According to r2SCAN meta-GGA, Ca4RhO6 (space group R-3c) (at a temperature of 600 K) has an a-axis lattice thermal conductivity of a single 100 nm grain of 1.9 W/(m K), a b-axis κph within one 100 nm crystallite of 1.9 W/(m K) and a c-axis κph within one 100 nm crystallite of 2.9 W/(m K).